| Crystal | Symmetry | Functional | Remark | Result |
|---|---|---|---|---|
| LuMnNiGe2 | I-4m2 | HSE06 hybrid DFT | another spin order may be lower | magnetic moment 4.42 μB/formula unit |
| Li3Ni4CrO8 | C2/m | r2SCAN meta-GGA | - | magnetic moment per formula unit 5.00 μB |
| Ba<sub>2</sub>Ge<sub>4</sub>Te<sub>3</sub>Se<sub>7</sub> | No. 9 | r²SCAN+rVV10 | - | total magnetic moment 0.00 μB/formula unit |
| FeMoO4 | P-1 | r2SCAN meta-GGA | - | magnetic moment per formula unit 4.00 μB |
| SnMnSr<sub>2</sub>O<sub>6</sub> | No. 225 | r²SCAN+U | - | total spin moment 0.00 μB/formula unit |
| MgSe | No. 63 | r²SCAN+rVV10 | - | magnetic moment per formula unit 0.00 μB |
| Li2PbRuF8 | C2/m | r2SCAN meta-GGA | - | total magnetic moment per formula unit 0.00 μB |
| TiP-type ZrAs | P63/mmc | r²SCAN+rVV10 | - | net moment 0.00 μB per formula unit |
| 1T-ZrSe2 | P-3m1 | r²SCAN+rVV10 | - | total spin moment 0.00 μB/formula unit |
| Al<sub>3</sub>Fe<sub>2</sub>Mn | No. 65 | PBEsol+SOC | another spin order may be lower | net moment 3.16 μB/formula unit |
| CrTi4O11 | P21/m | r²SCAN+rVV10 | - | total magnetic moment 0.00 μB/formula unit |
| Pt<sub>3</sub>IrEu<sub>2</sub> | No. 166 | DFT (PBEsol) | another spin order may be lower | magnetic moment 13.66 μB/formula unit |
| SnGa<sub>3</sub>ZnNi<sub>3</sub> | No. 166 | r2SCAN meta-GGA | - | net magnetic moment 0.00 μB/formula unit |
| HfNa<sub>2</sub>TeO<sub>6</sub> | No. 163 | r2SCAN meta-GGA | - | total magnetic moment 0.00 μB per formula unit |
| CrS<sub>2</sub> | No. 227 | r2SCAN meta-GGA | - | magnetic moment per formula unit 2.12 μB |
| V<sub>3</sub>HfO<sub>8</sub> | No. 71 | DFT-LDA | another spin order may be lower | magnetic moment 3.0 μB/formula unit |
| Co<sub>2</sub>CaSi<sub>4</sub>O<sub>12</sub> | No. 5 | DFT-LDA | other calculations of this phase find no net moment | total spin moment 4.01 μB/formula unit |
| Ni<sub>2</sub>Pd<sub>3</sub>VSiGe<sub>2</sub> | No. 6 | DFT (PBEsol) | another spin order may be lower | magnetic moment 1.35 μB/formula unit |
| IrBaO<sub>3</sub> | No. 63 | r2SCAN meta-GGA | - | magnetic moment per formula unit 0.00 μB |
| KH<sub>4</sub>F<sub>5</sub> | No. 12 | r²SCAN+rVV10 | - | total spin moment 0.00 μB/formula unit |
| CdFe<sub>4</sub>Ta | No. 216 | HISS | another spin order may be lower | net magnetic moment 9.73 μB/formula unit |
| PuCa<sub>4</sub>Te<sub>5</sub> | No. 139 | r²SCAN+rVV10 | - | net magnetic moment 5.96 μB per formula unit |
| MgP<sub>2</sub> | No. 33 | r2SCAN meta-GGA | - | magnetic moment 0.00 μB/formula unit |
| Ba2Ca(PO4)2 | C2/m | r2SCAN meta-GGA | - | net magnetic moment 0.00 μB per formula unit |